compound & space group & method & result \\
\hline
tetragonal Mg$_2$ZnIn & #139 & r2SCAN meta-GGA & mean Bader effective charge Q$_B$ of Mg 1.46 e; mean Bader effective charge Q$_B$ of Zn -1.19 e; mean Bader effective charge Q$_B$ of In -1.74 e \\
C12H8N2O6S & Pmn21 & r2SCAN+rVV10 & magnitude of C$_Q$(S) 1.47 MHz; highest S NQR frequency 0.745 MHz \\